{"compound": "lithium copper arsenide (Li2CuAs)", "space_group": "No. 216", "system": "temperature: 300, mass of: As, mass: 121.8", "method": "Boltzmann equation in PET-MAD, on a structure that the potential relaxed and DFT didn't, with As's mass set to 121.8", "mean phonon thermal conductivity at 300 K from ML-potential Boltzmann transport with mass substitution on one element [W m⁻¹ K⁻¹]": 4.42, "maximum directional κ_lat at T = 300 K from the phonon BTE with an ML potential and an artificial mass for one element [W m⁻¹ K⁻¹]": 4.42, "phonon thermal conductivity κ_ph in the lowest-κ direction at 300 K, from the Boltzmann equation with an ML potential and a modified mass for one element [W m⁻¹ K⁻¹]": 4.42, "ratio of κ_ph along the most conductive direction to that along the least conductive at 300 K with one element assigned a different mass (Boltzmann transport, ML force field)": 1.00, "isotopically pure κ_lat at 300 K (orientational average, phonon BTE, machine-learned force field, mass substitution on one element) [W m⁻¹ K⁻¹]": 4.49, "average phonon linewidth-to-frequency ratio at 300 K from the Boltzmann transport equation using a machine-learned potential with the mass of one element altered [%]": 2.59}